Calculated properties

crystal, space group, system, functional, remark, result
Sc2ZrGa4, Immm, -, r2SCAN meta-GGA, -, elastic stiffness constant C44 65.5 GPa; elastic stiffness constant C55 54.8 GPa; elastic stiffness constant C66 91.4 GPa
Ca3CuIn3Si2, P-62m, -, r2SCAN meta-GGA, -, absorptive part of the interband relative permittivity at 0.5 eV 9.0; absorptive part of the interband relative permittivity at 0.75 eV 9.6; absorptive part of the interband relative permittivity at 1 eV 28; absorptive part of the interband relative permittivity at 1.25 eV 39; absorptive part of the interband relative permittivity at 1.5 eV 33; absorptive part of the interband relative permittivity at 2 eV 31
antiperovskite Lu3AlC, -, -, DFT (PBEsol), -, softest optical mode frequency at q = 0 (negative if unstable) 81.07 cm-1
tetragonal YHf2Rh3, P4/mmm, "(101) surface plane, 9.2 Å thick film", DFT-LDA, doubtful: it includes the strain energy of another functional's geometry, surface formation energy 2.16 J/m2
tetragonal AcIrAsO, P4/nmm, -, r2SCAN meta-GGA, -, λ at the reflectance dip 670 nm; reflectivity at the bottom of the spectral dip 27 %
monoclinic KCrP2Se5S2, C2, -, r2SCAN+rVV10, -, minimum phosphorus–sulfur bond distance d_min 2.02 Å; minimum phosphorus–selenium bond distance d_min 2.17 Å; minimum chromium–sulfur bond distance d_min 2.44 Å; minimum potassium–sulfur bond distance d_min 3.38 Å
rhombohedral CoPdPt2, R-3m, -, r2SCAN meta-GGA, -, (Vxx − Vyy)/Vzz at the Co site 0.00; Vzz(Pd) -1.93 ×10²¹ V/m²; (Vxx − Vyy)/Vzz at the Pd site 0.00
tetragonal Ca3MgTe4, P4/mmm, "(001) surface plane, top layer CaTe, then MgTe, from the bulk band edges", HSE06 hybrid DFT, -, surface ionization potential 4.47 eV